DFT results

* ZrN on 1.8 nm HfO2 and 0.7 nm SiO2, cap plane with 1 Al and 1 Y, oxygen plane with 1 N: our DFT code (LDA) threshold voltage (Vt) -0.118 V, channel sheet carrier density 13.2 10¹²/cm², effective work function φ<sub>eff</sub> 4.09 eV, ideal work of separation 6.35 J/m2
* MoC on the HfO<sub>2</sub>/SiO<sub>2</sub> bilayer dielectric (2.2 nm/1 nm) with 4 titanium atom(s) at the contact plane and 2 yttrium atom(s) at the cap plane: VASP (PBE) threshold voltage (Vt) -0.324 V, log₁₀(J<sub>gate</sub>) -4.39 A/cm², effective work function φ<sub>eff</sub> 3.90 eV